Computed values

Calculations on ScZr2Bi intermetallic in #63 with a learned potential, harmonic, on a structure that the potential relaxed and DFT didn't yield a first phononic band gap edge ratio from a machine-learned interatomic potential (upper/lower, 1 when there is no gap) of 1, a MLIP zero-point energy E_ZPE of 25.5 meV atom⁻¹ and a MLIP vibrational entropy S_vib at 298 K of 151.6 J/(mol K).

With r2SCAN, we obtain for Na2ZnPt2O6 in C2/m a phonon entropy Sph(50 K) of 14 J/(mol K), a phonon entropy Sph(100 K) of 54 J/(mol K), a phonon entropy Sph(200 K) of 141 J/(mol K), a phonon entropy Sph(298 K) of 218 J/(mol K), a phonon entropy Sph(600 K) of 384 J/(mol K) and a phonon entropy Sph(1000 K) of 518 J/(mol K).